DFT results

BaCuO₅Ru (P-1) by r2SCAN → elastic constant (C45) 6.2 GPa, elastic constant (C46) 6.1 GPa, elastic constant (C56) 9.0 GPa
As₃Ca₂InNi₄ (P-4m2) by r2SCAN → permittivity at 633 nm (ε1) -4.5, permittivity at 633 nm (ε2) 12
Mn6SnPo4 (I4/mmm) by r2SCAN+rVV10 → net moment 0.0 μB/atom
calcium metagermanate (I4₁/a), aluminum substituting for germanium, 8d site (0, 0, 0.5) by r2SCAN with HSE06 band edges (remark: further charges may be stable) → transition level above valence band (0/-1) 1.17 eV, transition level below conduction band (0/-1) 3.41 eV
CuSScSe₂Sr (Cmcm), zirconium substituting for scandium, in the growth limit that most favours this defect by r2SCAN with HSE06 band edges (remark: further charges may be stable) → formation energy with Fermi level in mid gap 0.01 eV
C₂CoLa (Amm2) by BEEF-vdW → theoretical band gap 0.0 eV
TaB on SiGe(110) by r2SCAN with HSE06 band edges (remark: this method failed its lab check) → electron barrier 0.53 eV, hole barrier 0.51 eV
cubic AlSb(110)/rhombohedral KErTe₂(10-14) by r2SCAN+rVV10 with HSE06 band edges (remark: 4f levels left out) → valence offset (film less substrate) 0.47 eV, conduction offset (film less substrate) 0.38 eV